DFT results

| crystal | symmetry | functional | unit cell volume [Å³] | number of formula units Z | volume per atom [Å³] |
|---|---|---|---|---|---|
| ScIn2Ga4AlAs8 | Pm, No. 6 | PBEsol | 395.9 | 1 | 24.75 |